{"formula": "AgCs₂I₆In", "sg": "No. 123", "xc": "PBEsol", "volume of the unit cell [Å³]": 403.3, "number of atoms in the cell": 10}
{"formula": "NbS₈VW", "sg": "No. 8", "xc": "LDA", "volume of the unit cell (22 atoms) [Å³]": 547.4}
{"formula": "β-O₂Pb", "sg": "No. 136", "xc": "optB86b-vdW", "volume of the unit cell [Å³]": 87.06, "number of atoms in the cell": 6}
{"formula": "MgSnN2", "sg": "P-4m2", "xc": "r²SCAN+rVV10", "volume of the unit cell [Å³]": 55.12, "number of atoms in the cell": 4}
{"formula": "CoV₅", "sg": "No. 10", "xc": "r²SCAN+rVV10", "volume of the unit cell [Å³]": 74.76, "number of formula units Z": 1}
{"formula": "LaO₈Si₂Ta", "sg": "No. 119", "xc": "PBEsol", "volume of the unit cell [Å³]": 282.1, "number of formula units Z": 2}
{"formula": "Co₄Fe₆GeO₁₆Zn", "sg": "No. 8", "xc": "r²SCAN", "volume of the unit cell [Å³]": 589.1, "number of formula units Z": 2}
{"formula": "alpha-O₃Sb₂", "xc": "SCAN", "volume of the unit cell [Å³]": 1423, "number of atoms in the cell": 80}
{"formula": "Ba₂Bi₃", "sg": "No. 220", "xc": "r²SCAN", "volume of the unit cell (Z = 8) [Å³]": 1722, "volume per atom [Å³]": 43.06}
{"formula": "cubic CaO₃Si perovskite", "sg": "No. 221", "xc": "WC", "volume of the unit cell (Z = 1) [Å³]": 45.32}
{"formula": "BiCs₅Te", "sg": "No. 6", "xc": "PBE", "volume of the unit cell (Z = 1) [Å³]": 521.1, "volume per atom [Å³]": 74.44}
{"formula": "MoNbS₃Se", "sg": "No. 6", "xc": "GFN1-xTB (tight binding)", "volume of the unit cell [Å³]": 100.7, "number of atoms in the cell": 6}
{"formula": "PdRb₄Sn₄", "sg": "No. 15", "xc": "PBE", "volume of the unit cell [Å³]": 1435, "number of atoms in the cell": 36}
{"formula": "ordered In₀.₂₅Al₀.₇₅As", "sg": "No. 65", "xc": "PBEsol", "volume of the unit cell (16 atoms) [Å³]": 308.9, "volume per atom [Å³]": 19.30}
{"formula": "AuCuGeHgS₄", "sg": "No. 82", "xc": "PET-OMAD-S (machine-learned potential)", "volume of the unit cell [Å³]": 331.9, "number of formula units Z": 2}
{"formula": "CsPbI3", "sg": "Pm-3m", "xc": "PBEsol", "volume of the unit cell [Å³]": 242.6, "number of atoms in the cell": 5}